Simulation summary

compound	symmetry	case	theory	remark	surface formation energy [J/m²]
B2 CsCl(211) surface	-	CsCl-terminated, with CsCl beneath	r2SCAN+rVV10	-	0.29
SrPbSe2(110) surface	P4/mmm	18.4 Å film	LDA	doubtful: it includes the strain energy of another functional's geometry	0.27